formula	symmetry	functional	volume of the unit cell [Å³]	number of atoms in the cell	volume per atom [Å³]
Ni2GeSi	Pmn21	PBEsol	99.74	8	12.47